Calculated properties

At the r2SCAN shifted to the HSE06 gap level, CaEu2(BO3)2 (C2/m) shows a refractive index at long wavelengths of 1.90, an electronic permittivity of 3.60, a refractive index at 589 nm of 2.04, a birefringence at long wavelengths of 0.125, a birefringence at 589 nm of 0.177 and an onset of direct absorption at 1 per μm of 2.30 eV.
At the r2SCAN shifted to the HSE06 gap level, Hf2ON2 (P21/m) shows a refractive index at long wavelengths of 2.60, an electronic permittivity of 6.76, a refractive index at 589 nm of 2.76, a birefringence at long wavelengths of 0.330, a birefringence at 589 nm of 0.467 and an onset of direct absorption at 1 per μm of 2.83 eV.
At the r2SCAN shifted to the HSE06 gap + SOC level, LiBiP2O7 (P21, No. 4) shows a refractive index at long wavelengths of 1.78, an electronic permittivity of 3.15, a refractive index at 589 nm of 1.81, a birefringence at long wavelengths of 0.051, a birefringence at 589 nm of 0.054 and a Abbe number of 32.
According to r2SCAN shifted to the HSE06 gap, Sr5(AsO4)3F apatite has a refractive index at long wavelengths of 1.69, an electronic permittivity of 2.84, a refractive index at 589 nm of 1.70, a birefringence at long wavelengths of 0.003, a birefringence at 589 nm of 0.003 and a Abbe number of 59.
At the r2SCAN+U shifted to the HSE06 gap level, Cs2UBr2F4 (Immm, No. 71) shows a refractive index at long wavelengths of 1.58, an electronic permittivity of 2.51, a refractive index at 589 nm of 1.60, a birefringence at long wavelengths of 0.054, a birefringence at 589 nm of 0.061 and a Abbe number of 48.
At the r2SCAN+U shifted to the HSE06 gap level, MnNpF6 (Fm-3m, No. 225) shows a refractive index at long wavelengths of 1.47, an electronic permittivity of 2.17, a refractive index at 589 nm of 1.50, a Abbe number of 27, an onset of direct absorption at 1 per μm of 4.11 eV and a theoretical onset above band gap of 0.46 eV.
According to r2SCAN shifted to the HSE06 gap, InS (Pnnm, No. 58) has a refractive index at long wavelengths of 2.74, an electronic permittivity of 7.50, a refractive index at 589 nm of 3.06, a birefringence at long wavelengths of 0.324, a birefringence at 589 nm of 0.576 and an onset of direct absorption at 1 per μm of 2.55 eV.
According to r2SCAN+U shifted to the HSE06 gap, Ba3U2VO9 (P-3m1, No. 164) has a refractive index at long wavelengths of 2.27, an electronic permittivity of 5.16, a refractive index at 589 nm of 2.73, a birefringence at long wavelengths of 0.037, a birefringence at 589 nm of 0.335 and an onset of direct absorption at 1 per μm of 1.88 eV.
According to r2SCAN+U+rVV10 shifted to the HSE06 gap, CsMnI2Br (I4cm, No. 108) has a refractive index at long wavelengths of 1.98, an electronic permittivity of 3.91, a refractive index at 589 nm of 2.05, a birefringence at long wavelengths of 0.101, a birefringence at 589 nm of 0.132 and a Abbe number of 17.
According to r2SCAN+U shifted to the HSE06 gap, MgMn4O8 (P-1, No. 2) has a refractive index at long wavelengths of 2.20, an electronic permittivity of 4.83, a refractive index at 589 nm of 2.31, a birefringence at long wavelengths of 0.423, a birefringence at 589 nm of 0.504 and an onset of direct absorption at 1 per μm of 2.80 eV.
According to r2SCAN shifted to the HSE06 gap, NaPdInF6 (P-31c) has a refractive index at long wavelengths of 1.51, an electronic permittivity of 2.28, a refractive index at 589 nm of 1.52, a birefringence at long wavelengths of 0.050, a birefringence at 589 nm of 0.054 and a Abbe number of 55.
According to r2SCAN shifted to the HSE06 gap, Sr2InNbO6 (P21/c) has a refractive index at long wavelengths of 2.02, an electronic permittivity of 4.09, a refractive index at 589 nm of 2.07, a birefringence at long wavelengths of 0.008, a birefringence at 589 nm of 0.009 and a Abbe number of 32.
According to r2SCAN+rVV10 shifted to the HSE06 gap, CsInGa2Cl8 (P-3, No. 147) has a refractive index at long wavelengths of 1.75, an electronic permittivity of 3.05, a refractive index at 589 nm of 1.78, a birefringence at long wavelengths of 0.022, a birefringence at 589 nm of 0.025 and a Abbe number of 28.
According to r2SCAN+rVV10 shifted to the HSE06 gap, RbCeAuS3 (Cmcm, No. 63) has a refractive index at long wavelengths of 2.57, an electronic permittivity of 6.63, a refractive index at 589 nm of 3.43, a birefringence at long wavelengths of 0.458, a birefringence at 589 nm of 1.329 and an onset of direct absorption at 1 per μm of 2.02 eV.
At the r2SCAN shifted to the HSE06 gap level, Ba2Cu3O4F2 (I4/mmm, No. 139) shows a refractive index at long wavelengths of 2.01, an electronic permittivity of 4.06, a refractive index at 589 nm of 2.12, a birefringence at long wavelengths of 0.400, a birefringence at 589 nm of 0.517 and an onset of direct absorption at 1 per μm of 3.51 eV.
According to r2SCAN+rVV10 shifted to the HSE06 gap, NaAg2SbS4 (I-42m, No. 121) has a refractive index at long wavelengths of 2.43, an electronic permittivity of 5.91, a refractive index at 589 nm of 2.81, a birefringence at long wavelengths of 0.004, a birefringence at 589 nm of 0.003 and an onset of direct absorption at 1 per μm of 1.91 eV.
According to r2SCAN shifted to the HSE06 gap, Ba2CaIn2O6 (I4/mmm, No. 139) has a refractive index at long wavelengths of 1.97, an electronic permittivity of 3.88, a refractive index at 589 nm of 2.03, a birefringence at long wavelengths of 0.025, a birefringence at 589 nm of 0.030 and an onset of direct absorption at 1 per μm of 3.17 eV.
At the r2SCAN+rVV10 shifted to the HSE06 gap level, C16H26FeSe2Si2 (P-1, No. 2) shows a refractive index at long wavelengths of 1.72, an electronic permittivity of 2.97, a refractive index at 589 nm of 1.75, a birefringence at long wavelengths of 0.133, a birefringence at 589 nm of 0.150 and a Abbe number of 41.
According to r2SCAN shifted to the HSE06 gap, Pb4InSb3O13 (R3m, No. 160) has a refractive index at long wavelengths of 2.19, an electronic permittivity of 4.80, a refractive index at 589 nm of 2.28, a birefringence at long wavelengths of 0.014, a birefringence at 589 nm of 0.016 and an onset of direct absorption at 1 per μm of 2.98 eV.
According to r2SCAN shifted to the HSE06 gap, Sr2PtSbO6 (C2/m, No. 12) has a refractive index at long wavelengths of 2.23, an electronic permittivity of 4.97, a refractive index at 589 nm of 3.72, a birefringence at long wavelengths of 0.503, a birefringence at 589 nm of 3.551 and an onset of direct absorption at 1 per μm of 1.96 eV.
According to r2SCAN shifted to the HSE06 gap, SrS3O10 (P21/c, No. 14) has a refractive index at long wavelengths of 1.55, an electronic permittivity of 2.40, a refractive index at 589 nm of 1.56, a birefringence at long wavelengths of 0.006, a birefringence at 589 nm of 0.007 and a Abbe number of 74.
At the r2SCAN+rVV10 shifted to the HSE06 gap level, CdMnAl4Se8 (P-4, No. 81) shows a refractive index at long wavelengths of 2.34, an electronic permittivity of 5.49, a refractive index at 589 nm of 2.46, a birefringence at long wavelengths of 0.015, a birefringence at 589 nm of 0.017 and a Abbe number of 16.
At the r2SCAN+U shifted to the HSE06 gap level, Ce4MoO10 (R-3m, No. 166) shows a refractive index at long wavelengths of 2.55, an electronic permittivity of 6.52, a refractive index at 589 nm of 2.76, a birefringence at long wavelengths of 0.022, a birefringence at 589 nm of 0.032 and an onset of direct absorption at 1 per μm of 1.68 eV.
At the r2SCAN+rVV10 shifted to the HSE06 gap level, SrTeSe2 (Pmn21, No. 31) shows a refractive index at long wavelengths of 3.07, an electronic permittivity of 9.42, a refractive index at 589 nm of 4.27, a birefringence at long wavelengths of 1.143, a birefringence at 589 nm of 2.706 and an onset of direct absorption at 1 per μm of 1.77 eV.